Simulation summary

crystal; symmetry; method; CV at 50 K [J/(mol K)]; CV at 100 K [J/(mol K)]; CV at 200 K [J/(mol K)]; CV at 298 K [J/(mol K)]; CV at 600 K [J/(mol K)]; CV at 1000 K [J/(mol K)]; measured
protoenstatite (MgSiO3); -; DFT-r2SCAN; 6.0; 24.5; 59.5; 80.5; 108.5; 118.0; MgSiO3 (phase not stated): heat capacity 19.586 cal/(mol K) (298 K)
L21 NdAg2In; -; DFT-r2SCAN; 59.2; 85.6; 96.0; 98.0; 99.2; 99.6; -
RhGeTe3; R-3; r2SCAN+rVV10; 46.0; 87.5; 112.5; 119.0; 123.5; 124.0; -
AgAl3As2Se2; P-4m2, #115; DFT-r2SCAN; 57.6; 109.6; 161.6; 180.0; 194.4; 197.6; -
CdGeO3 ilmenite; R-3; DFT-r2SCAN; 15.5; 38.0; 74.0; 94.0; 115.0; 121.0; -
MgGeO3; P21/m, #11; r2SCAN+rVV10; 9.5; 31.5; 67.0; 88.0; 112.5; 120.0; -
Hf2TiNi2Pd2As4; Pm, #6; DFT-r2SCAN; 75; 174; 241; 258; 271; 273; -
MgCd7Te8; F-43m, #216; r2SCAN+rVV10; 205; 317; 374; 387; 397; 398; -
ZnAl4O7; C2/c; DFT-r2SCAN; 20; 66; 145; 198; 264; 286; -
YCrS3; Pnma, #62; DFT-r2SCAN; 21.5; 60.5; 100.0; 112.5; 121.5; 123.5; -
Al2BiSb; I-42d, #122; r2SCAN+rVV10; 34.4; 58.0; 83.2; 91.6; 97.6; 98.8; -
YCrGeO5; Pbam; r2SCAN+U; 13.6; 49.6; 109.6; 144.8; 182.4; 192.8; -
Hf6Al6N; Fd-3m, #227; DFT-r2SCAN; 68; 162; 256; 289; 315; 321; -
VN; I41md, #109; DFT-r2SCAN; 0.6; 5.2; 21.6; 32.6; 44.4; 47.8; VN (Fm-3m): heat capacity 38.02 J/(mol K) (298.15 K)
Ba2Se3; Cmc21, #36; r2SCAN+rVV10; 68.5; 103.0; 118.5; 122.0; 124.0; 124.5; -
Y2MnSnO6; R3, #146; r2SCAN+U; 28; 83; 162; 200; 235; 244; -